[HSE06, on the structure from r2SCAN, of the electrons alone, at long wavelengths] Gd3InO6 (space group R-3): birefringence at the HSE06 level = 0.026, n (HSE06) = 1.938